sphalerite (ZnS)
functional: Stillinger-Weber (force field)
unit cell volume: 158.0 Å³
number of formula units Z: 4

LiTiSi2O6 (C2/c)
functional: r2SCAN
unit cell volume (40 atoms): 425.2 Å³

CH3NH3PoI3 (Pm)
functional: r2SCAN
volume of the unit cell (12 atoms): 257.3 Å³
volume per atom: 21.44 Å³

Li4SO3H4 (Pm)
functional: PBE0
unit cell volume (12 atoms): 115.0 Å³
volume per atom: 9.584 Å³